Computed values

According to PET-OMat-S (machine-learned potential), orthorhombic Hf2N2Se in Immm has a unit cell volume (10 atoms) of 177.0 Å³.
According to r2SCAN, LaScMgSn2 in I-4m2 has a unit cell volume of 271.4 Å³, a number of atoms in the cell of 10 and a volume per atom of 27.14 Å³.
At the r2SCAN level, GaAl2N3 in Imm2 shows a cell volume V of 128.9 Å³, a number of atoms in the cell of 12 and a volume per atom of 10.74 Å³.
At the r2SCAN level, FePd5Pt2 in Pbam shows a unit cell volume of 236.0 Å³ and a number of formula units Z of 2.